Calculated properties

| Crystal | Symmetry | Theory | Result |
|---|---|---|---|
| Ag-Pd-Al-Ga compound AgPd$_{5}$AlGa | I4mm, No. 107 | PET-OMat-S (machine-learned potential) | cell volume (16 atoms) 244.2 Å³ |
| Hf$_{3}$ZrO$_{8}$ (hafnium zirconium oxide) | P$\bar{4}$2m, No. 111 | PET-MAD-S 1.6+D3(BJ) (machine-learned potential) | cell volume 132.8 Å³; number of formula units Z 1; volume per atom 11.07 Å³ |